Simulation summary

compound, symmetry, system, theory, result
Ir2Ti2Ca, "I4/mmm, #139", O(i), r²SCAN, single-atom oxygen binding energy in the host 3.28 eV; ΔV_rel(O_i) 2.7 Å3; difference in total cell magnetic moment (with minus without one interstitial O atom) 0.00 Bohr magnetons
LiSc4AgZn2, C2/m, -, r²SCAN, DOS within ~0.4 eV of EF 0.861 states/eV per atom